DFT results

r2SCAN+rVV10 run on calcium tin oxide CaSn₂O₃ [Pnma] finished: average volume per atom = 17.9 Å³ per atom